## alpha-SnS [Pnma]
G0W0 with the Wannier-Mott model (from r²SCAN) results
remark: estimated for the indirect exciton, with the direct one at 1.61 eV, and with the binding by the Wannier-Mott model
computed optical energy gap from BSE on top of G0W0: 1.36 eV
observed: band gap = 1.08 eV (orthorhombic)